Simulation summary

| Formula | Space group | Functional | Result |
|---|---|---|---|
| YGaN2 | Pmc21 | GGA-PBE | volume of the unit cell 117.8 Å³; number of formula units Z 2 |
| trigonal Se | - | PBE+D3(BJ) | volume of the unit cell (3 atoms) 72.63 Å³ |
| Sr2GeS4 | Ama2 | r²SCAN | volume of the unit cell 726.3 Å³; number of atoms in the cell 28; volume per atom 25.94 Å³ |
| CuMg9O10 | #12 | r²SCAN | volume of the unit cell (Z = 2) 372.4 Å³ |
| Cu3AlTe4 | #121 | r²SCAN | volume of the unit cell 418.5 Å³; number of formula units Z 2; volume per atom 26.16 Å³ |
| tetragonal CsSrCl3 | - | r²SCAN | volume of the unit cell 355.7 Å³; number of formula units Z 2 |
| KIBr2 | #166 | DFT-LDA | volume of the unit cell (hexagonal axes) 523.0 Å³; number of atoms in the cell 12 |
| greenockite (CdS) | - | r²SCAN+rVV10 | volume of the unit cell 100.2 Å³; number of atoms in the cell 4; volume per atom 25.04 Å³ |
| Sr4Co3IO12 | R-3 | r²SCAN+U | volume of the unit cell (hexagonal axes, Z = 6) 1480 Å³ |
| LiAgGa | #194 | r²SCAN | volume of the unit cell 98.10 Å³; number of formula units Z 2 |
| LiZnSBr | #156 | r²SCAN | volume of the unit cell 86.92 Å³; number of formula units Z 1 |
| B2 NiAl | #221 | revPBE | volume of the unit cell 24.64 Å³; number of formula units Z 1; volume per atom 12.32 Å³ |
| fluorite-type LuH2 | - | r²SCAN | volume of the unit cell 124.3 Å³; number of atoms in the cell 12 |
| Cs2AuBrF8 | #71 | r²SCAN | volume of the unit cell (Z = 2) 458.2 Å³ |
| CoRe2O8 | #164 | rev-vdW-DF2 | volume of the unit cell 170.7 Å³; number of formula units Z 1; volume per atom 15.52 Å³ |
| CsCuHfS3 | Cmcm | r²SCAN | volume of the unit cell 571.4 Å³; number of atoms in the cell 24 |
| Zn3NiS5 | #4 | r²SCAN+rVV10 | volume of the unit cell (Z = 8) 1299 Å³ |
| HgTe | F-43m | GGA-PBE | volume of the unit cell (8 atoms) 294.3 Å³ |
| fluorite-type LaH2 | #225 | MACE-MPA-0 (machine-learned potential) | volume of the unit cell (12 atoms) 177.4 Å³ |
| LiBiO3 | #148 | r²SCAN+rVV10 | volume of the unit cell (hexagonal axes, 30 atoms) 365.5 Å³; volume per atom 12.18 Å³ |
| B4AsN3 | #215 | DFT-LDA | volume of the unit cell 60.24 Å³; number of formula units Z 1 |
| BaSrCrSnO6 | #216 | GAM | volume of the unit cell 534.6 Å³; number of formula units Z 4; volume per atom 13.36 Å³ |
| Ba4LaSbSe4 | I4/m | r²SCAN+rVV10 | volume of the unit cell (Z = 2) 717.8 Å³ |
| Li2SnF6 | #162 | SCAN | volume of the unit cell (Z = 1) 94.28 Å³ |